Q: What does DFT-HSE06 give for CsZn₂InCl₈ (R3̄, rhombohedral)?
A: The computed smallest direct band-gap energy E_g,dir is 3.99 eV and the computed electronic band gap E_g with SOC included is 3.91 eV.

Q: What does DFT-HSE06 give for InB₂AlSb₄ (R3m, rhombohedral)?
A: The computed VBM–CBM gap is 0.0 eV.